Calculated properties

Hf5CuSb3 in P63/mcm, (10-10) surface
functional: RPBE
remark: on (10−10), with the saddle 0.05 eV below the gas
RPBE energy barrier for dissociative chemisorption of H2O(g): 0.00 eV